Within r²SCAN, Mn2WSe4 [P1] is found to have a heat capacity Cv at 50 K of 52.5 J/(mol K), a heat capacity Cv at 100 K of 113.4 J/(mol K), a heat capacity Cv at 200 K of 154.0 J/(mol K), a heat capacity Cv at 298 K of 165.2 J/(mol K), a heat capacity Cv at 600 K of 172.2 J/(mol K) and a heat capacity Cv at 1000 K of 173.6 J/(mol K).
Within r²SCAN, PbYCuS3 [#62] is found to have a heat capacity Cv at 50 K of 51.0 J/(mol K), a heat capacity Cv at 100 K of 95.4 J/(mol K), a heat capacity Cv at 200 K of 130.8 J/(mol K), a heat capacity Cv at 298 K of 140.4 J/(mol K), a heat capacity Cv at 600 K of 147.0 J/(mol K) and a heat capacity Cv at 1000 K of 148.8 J/(mol K).